First-principles data

TASK gives TaNbCo2Si2 [P-4m2, No. 115] (+1.5% biaxial strain in the (001) plane, other dimensions held) a computed band gap of 1.29 eV.
HSE gives Ba3S4I2 [C2/c, No. 15] a computed band gap of 3.25 eV.
HSE predicts that Na2CuV2O4F6·2H2O [P21/c, No. 14] has a computed band gap of 4.00 eV.
HSE predicts that BaBi4O6Br2 [I4/mmm, No. 139] has a computed band gap of 0.14 eV.
r²SCAN predicts that Rh3InSnSe2 [R-3m] has a computed band gap of 0.00 eV.
r²SCAN predicts that K10LaSi3O12(NO3) [R3] has a computed band gap of 1.76 eV.
r2SCAN+rVV10 gives Zr2Nb2Si3 [C2/m, No. 12] a computed band gap of 0.00 eV.
PBEsol+DMFT gives CoPS [P213] a computed band gap of 1.22 eV. Experimentally, CoPS (pyrite-type derivative, tetragonal) has a band gap of 0.4 eV (298 K).
HSE predicts that RbAuPo [Pmma, No. 51] has a computed band gap of 1.30 eV.
DD-PBE0 predicts that InAl3P3Sb [Pmm2] (+3% biaxial strain in the (001) plane) has a computed band gap of 1.58 eV.
HSE12 gives Mo2CSi [P63/mmc, No. 194] a computed band gap of 0.00 eV.
r²SCAN gives LaRu2Si2 [I4/mmm, No. 139] a computed band gap of 0.00 eV. As measured, it has a band gap of 0 eV (ThCr2Si2 type, a metal, no gap).
r²SCAN gives BaRh2Ga3 [Cmcm, No. 63] a computed band gap of 0.00 eV.
HSEsol predicts that CsN3 [R-3m] has a computed band gap of 5.03 eV.
HSE06+D3(BJ) predicts that CaThBr6 [C2/m, No. 12] has a computed band gap of 4.81 eV.
HSE gives Ni2TeSe6 [P-31m, No. 162] a computed band gap of 0.00 eV.